When Y6Pt2Zn (#71) is calculated with r²SCAN, the energy above hull (E_hull) is 40 meV per atom, the E_coh is 4.89 eV atom⁻¹, the total DOS at the Fermi energy is 0.94 per eV per atom, the bare Sommerfeld coefficient is 19.98 mJ/(mol K²), the mass density is 7.01 g cm⁻³ and the formation energy E_f calculated with spin–orbit coupling (SOC) is -0.712 eV atom⁻¹.
We ran r²SCAN+rVV10 on NbS3-I and found that its vibrational entropy at 50 K is 6.0 J/(mol K), its vibrational entropy at 100 K is 23.6 J/(mol K), its vibrational entropy at 200 K is 63.6 J/(mol K), its vibrational entropy at 298 K is 95.2 J/(mol K), its vibrational entropy at 600 K is 159.2 J/(mol K) and its vibrational entropy at 1000 K is 208.8 J/(mol K).